Simulation summary

Cu2GeMg2 in C2/c was studied in DFT-r2SCAN, where its mean Bader effective charge Q_B of Mg equals 1.58 e, its mean Bader effective charge Q_B of Cu equals -0.88 e and its mean Bader effective charge Q_B of Ge equals -1.39 e.